Crystal & Space group & System & Functional & Electron mass in HSE06, in the lightest direction [mₑ] & Electron mass in HSE06, in the heaviest direction [mₑ] & Assured density-of-states mass of the electrons in HSE06 [mₑ] & Complexity factor of the electrons in HSE06 & Assured complexity factor of the electrons in HSE06 & Least vertical distance from the electrons' band to the next, near its edge, in HSE06 [eV] \\
\hline
CuGeAsS & Pca2$_{1}$ & carriers: electrons & HSE06 hybrid DFT & 0.34 & 0.75 & 1.19 & 4.1 & 4.1 & 0.04 \\